Calculated properties

crystal, symmetry, theory, remark, total magnetic moment per formula unit [μB]
CsRbMnI6, "F-43m, #216", DFT-PBEsol, another spin order may be lower, 3.07
CoPtO3, "Cmmm, #65", r2SCAN+U, -, 3.0
cesium hexafluoroplatinate(IV) (Cs2PtF6), "P-3m1, #164", DFT-r2SCAN, -, 0.00
AgCu4CoSn2, Pmm2, DFT-r2SCAN, another spin order may be lower, 1.68
BaPbTeO6, P-6c2, DFT-r2SCAN, -, 0.00
CeNiGe3, "Cmmm, #65", DFT-r2SCAN, the magnetic order is undecided, 0.00
BaSmPt, "P4/nmm, #129", DFT-r2SCAN, 4f moments left out; the magnetic order is undecided, 0.14
GaNbO2, "P21, #4", DFT-r2SCAN, the magnetic order is undecided, 0.10
YAcNb2O8, "C2, #5", DFT-r2SCAN, -, 0.00
RbNdTa2O6, "R-3m, #166", DFT-r2SCAN, 4f moments left out, 0.00
Rb2WO3(TeO3), P213, DFT-HSE06, -, 0.00
Pd13Cu2, P-1, DFT-r2SCAN, -, 4.29
CdBeF4, "I41/amd, #141", DFT-r2SCAN, -, 0.00
Fe9Al2In10, "C2, #5", DFT-PBEsol, another spin order may be lower, 18.63
TiNb2C3, "P-3m1, #164", DFT-r2SCAN, -, 0.00
CoTi4Te4, Ibam, r2SCAN+rVV10, -, 0.93
SbS, "Pbcn, #60", r2SCAN+D4, -, 0.00
MnZrGeN3, "Pc, #7", DFT-r2SCAN, -, 0.00
Cr2AlB6, "P6/mmm, #191", DFT-r2SCAN, -, 3.50
TmZnSn, "P63/mmc, #194", DFT-PBEsol, another spin order may be lower, 1.22
AuSi, "Pnma, #62", DFT-r2SCAN, -, 0.00
BiInTe2, R-3m, r2SCAN+rVV10, -, 0.00
SiAsH, "R3c, #161", r2SCAN+rVV10, -, 0.00
Ho3Pt, "Pnma, #62", DFT-r2SCAN, 4f moments left out; the magnetic order is undecided, 0.4
Co6ZnGaSn4, "P6/mmm, #191", rMS-RPBEl, another spin order may be lower, 3.97
K2LuZn3Ge3, "P3m1, #156", DFT-r2SCAN, -, 0.00
V6O7F5, "P1, #1", r2SCAN+U, -, 11.00
K2Pu2O7, "P21/m, #11", r2SCAN+U, -, 4.00
isoferroplatinum (Pt3Fe), -, DFT-r2SCAN, other calculations of this phase find no net moment, 4.80
MnV5Te6, P-31m, r2SCAN+rVV10, the magnetic order is undecided, 2.00
CuGe2P3, "Cc, #9", DFT-r2SCAN, -, 0.00
Ba2SrAu2Al2O5, "P1, #1", DFT-r2SCAN, -, 0.00